DFT results

With vdW-DF3-opt2, we obtain for Hf2Ta2CN3 (space group P4mm) (lattice fixed to that of Hf2Zr2CN3) a density of electronic states g(E) within roughly 0.2 eV on either side of the Fermi level of 0.353 states/eV per atom.
Calculations on LaScIn2N4 (space group Cmmm) with GGA-PBEsol yield a density of electronic states g(E) within roughly 0.2 eV on either side of the Fermi level of 0.077 states/eV per atom.
With BEEF-vdW, we obtain for BaIrRhSi2 (100) (space group I-4m2) (film 8.2 angstroms in thickness) a density of electronic states g(E) within roughly 0.2 eV on either side of the Fermi level of 0.479 states/eV per atom.
With HSE, we obtain for Zr2Co3Ni (space group R-3m) a density of electronic states g(E) within roughly 0.2 eV on either side of the Fermi level of 0.813 states/eV per atom.
Calculations on HfRu2Ge (space group Fm-3m) with LDA yield a density of electronic states g(E) within roughly 0.2 eV on either side of the Fermi level of 0.102 states/eV per atom.
With r²SCAN, we obtain for AlYZn4 (space group P6/mmm) a density of electronic states g(E) within roughly 0.2 eV on either side of the Fermi level of 0.277 states/eV per atom, a direction-averaged ω_p of 5.222 eV, an intraband plasma frequency ω_p (E ∥ ab) of 5.168 eV, an intraband plasma energy for polarisation parallel to the c axis of 5.330 eV, an orientationally averaged ρλ figure of merit of 15.34 10⁻¹⁶ Ω m² and a ρ_0λ within the basal plane of 15.95 10⁻¹⁶ Ω m².
With WC, we obtain for Al3InSe4 (space group Pm-3m) (uniaxial strain ε = +0.8% along [110]) (remark: doubtful) a density of electronic states g(E) within roughly 0.2 eV on either side of the Fermi level of 0.494 states/eV per atom.
Calculations on CaScGa (space group P4/nmm) with vdW-DF3-opt2 yield a density of electronic states g(E) within roughly 0.2 eV on either side of the Fermi level of 0.686 states/eV per atom.
Calculations on MgAgCu2 (100) (space group I-4m2) (film 3.8 angstroms in thickness) with r²SCAN yield a density of electronic states g(E) within roughly 0.2 eV on either side of the Fermi level of 0.391 states/eV per atom.
With HISS, we obtain for a sheet of SnSb3Te6 (space group Cm) (2 layers) a density of electronic states g(E) within roughly 0.2 eV on either side of the Fermi level of 0.278 states/eV per atom.
Calculations on Hf4Ru3Zn (space group P4/mmm) (at 8 GPa) with r2SCAN+SOC yield a density of electronic states g(E) within roughly 0.2 eV on either side of the Fermi level of 0.202 states/eV per atom.
Calculations on LaSc2NS2 (space group P-3m1) with mBEEF yield a density of electronic states g(E) within roughly 0.2 eV on either side of the Fermi level of 0.341 states/eV per atom.
Calculations on ErSnGe (space group Cmcm) with HSE yield a density of electronic states g(E) within roughly 0.2 eV on either side of the Fermi level of 0.341 states/eV per atom, a spin polarization P close to the Fermi level of -2.89 % and a maximum site-projected spin moment of 3.035 μB.
Calculations on Cu2Ge (space group P-62m) with r2SCAN-L yield a density of electronic states g(E) within roughly 0.2 eV on either side of the Fermi level of 0.305 states/eV per atom.
With LDA+SOC, we obtain for CoRhPtNi (space group Pmmm) a density of electronic states g(E) within roughly 0.2 eV on either side of the Fermi level of 1.593 states/eV per atom, a maximum site-projected spin moment of 1.579 μB and a largest single-atom μ_orb (magnitude) of 0.094 μB.
With LDA (VWN), we obtain for Hf2Ti2Ru (space group R-3m) a density of electronic states g(E) within roughly 0.2 eV on either side of the Fermi level of 0.751 states/eV per atom.
With GGA-PBEsol, we obtain for PdNi3 (10-10) (space group R-3m) (film 5.9 angstroms in thickness) a density of electronic states g(E) within roughly 0.2 eV on either side of the Fermi level of 1.704 states/eV per atom, a spin polarization P close to the Fermi level of -74.47 % and a maximum site-projected spin moment of 0.846 μB.
Calculations on Sn5Si3 (space group P-4m2) with BEEF-vdW yield a density of electronic states g(E) within roughly 0.2 eV on either side of the Fermi level of 0.108 states/eV per atom.
With SOGGA, we obtain for Nb3P2 (space group P4/mbm) a density of electronic states g(E) within roughly 0.2 eV on either side of the Fermi level of 0.642 states/eV per atom.
With LDA, we obtain for Y3N2 (space group R-3m) a density of electronic states g(E) within roughly 0.2 eV on either side of the Fermi level of 0.657 states/eV per atom.
With r2SCAN+SOC, we obtain for NaCl-type InAs (ε_biax = +1% in the (001) plane) a density of electronic states g(E) within roughly 0.2 eV on either side of the Fermi level of 0.551 states/eV per atom, an average Fermi velocity of 7.613 10⁵ m/s, a strain-induced change in total energy of 2.450 meV/atom and a direction-averaged in-plane stress σ_ip (positive for tension) of 1.634 GPa.
With rVV10, we obtain for Ti2PtS2Se4 (space group P3m1) a density of electronic states g(E) within roughly 0.2 eV on either side of the Fermi level of 0.293 states/eV per atom, a Voigt–Reuss–Hill shear modulus of 24.95 GPa, an E_Hill of 62.50 GPa, an elastic stiffness coefficient c11 of 124.5 GPa, an elastic stiffness coefficient c12 of 35.54 GPa and an elastic stiffness coefficient c13 of 20.24 GPa.
With GGA-PBEsol, we obtain for Ru3CoNi2 (space group Pmmm) a density of electronic states g(E) within roughly 0.2 eV on either side of the Fermi level of 1.332 states/eV per atom, a spin polarization P close to the Fermi level of -9.21 %, a Voigt–Reuss–Hill shear modulus of 143.9 GPa, an E_Hill of 370.1 GPa, a maximum site-projected spin moment of 0.956 μB and a Poisson's ratio ν_H in the Hill approximation of 0.286.
With LDA, we obtain for WRu4 (space group I4/m) a density of electronic states g(E) within roughly 0.2 eV on either side of the Fermi level of 1.002 states/eV per atom.